cubic Ba₂InNbO₆ (space group Fm3̄m) was studied in r2SCAN, where its unit-cell volume (Z = 4) equals 573.2 Å³.
Within rev-vdW-DF2, Sb2O3 (space group Fd-3m) is found to have a cell volume V (Z = 16) of 1368 Å³.
HgTe2 (space group Pa-3) was studied in r2SCAN+rVV10, where its unit cell volume equals 380.6 Å³ and its number of atoms in the cell equals 12.
Within optB86b-vdW, YNiHgSi2 (space group I-4m2) is found to have a unit-cell volume of 173.3 Å³ and a number of formula units Z of 2.
Within LDA, orthorhombic Sn₂SSe (space group Pmc2₁) is found to have a conventional cell volume of 195.5 Å³ and a number of atoms in the cell of 8.
Within r2SCAN+D3(BJ)-ATM, trigonal Cd₃STe₂ (space group P3m1) is found to have a unit-cell volume of 188.0 Å³ and a number of formula units Z of 1.
LuTaO4 (space group P-4m2) was studied in PBEsol, where its conventional cell volume (6 atoms) equals 65.67 Å³ and its volume per atom equals 10.95 Å³.
Within SCAN+rVV10, rhombohedral ZrSe₂ (space group R3̄m) is found to have a unit cell volume (hexagonal axes) of 238.5 Å³, a number of formula units Z of 3 and a volume per atom of 26.50 Å³.
Within PET-MAD-S 1.6 (machine-learned potential), Ba2Ag2In (space group Immm) is found to have a volume of the unit cell (10 atoms) of 315.8 Å³.
Within r2SCAN, CsCl-type CoAl is found to have a unit-cell volume of 22.76 Å³ and a number of formula units Z of 1.
Within AM05, SiC (space group R3m) is found to have a unit cell volume (hexagonal axes) of 253.1 Å³ and a number of atoms in the cell of 24.
trigonal RhTi₃Se₆ (space group P3̄1m) was studied in r2SCAN, where its unit cell volume (Z = 1) equals 198.6 Å³ and its volume per atom equals 19.86 Å³.
tetragonal Zr₂Ga (space group I4/mcm) was studied in HSEsol, where its conventional cell volume (12 atoms) equals 238.0 Å³ and its volume per atom equals 19.83 Å³.
cubic NaAg₃S₂ (space group Fd3̄m) was studied in r2SCAN, where its unit cell volume equals 1910 Å³ and its number of atoms in the cell equals 96.
Within r2SCAN, tetragonal Cu₄Mn₁₃Al₁₁Te₃₂ (space group P4̄) is found to have a unit-cell volume of 1835 Å³ and a number of formula units Z of 1.
monoclinic Sb₄Sn₃Ge₅ (space group P2) was studied in PBEsol, where its volume of the conventional unit cell equals 285.3 Å³ and its number of atoms in the cell equals 12.
CdHg2Zn2Se5 (space group R3m) was studied in PBEsol, where its unit cell volume (hexagonal axes) equals 779.8 Å³ and its number of formula units Z equals 3.
rhombohedral SrSnO₃ (space group R3̄c) was studied in SevenNet-0 (machine-learned potential), where its unit cell volume (hexagonal axes, Z = 6) equals 413.5 Å³.
CaMg3Zn (space group P21/m) was studied in r2SCAN, where its conventional cell volume equals 244.6 Å³ and its number of atoms in the cell equals 10.
Within PBEsol, cubic Sc₃BSn (space group Pm3̄m) is found to have a unit-cell volume of 97.36 Å³ and a number of atoms in the cell of 5.
tetragonal HfTiAl₂ (space group P4/mmm) was studied in r2SCAN+SOC, where its unit-cell volume (4 atoms) equals 69.35 Å³.
Within PBEsol, tetragonal Y₄HfN₅ (space group I4/m) is found to have a unit cell volume (20 atoms) of 271.5 Å³ and a volume per atom of 13.57 Å³.
tetragonal Ta₂Ge (space group I4/mcm) was studied in PBEsol, where its unit cell volume (Z = 4) equals 198.0 Å³.
orthorhombic Sr₂SnO₄ (space group Cmce) was studied in r2SCAN, where its unit cell volume equals 416.1 Å³, its number of atoms in the cell equals 28 and its volume per atom equals 14.86 Å³.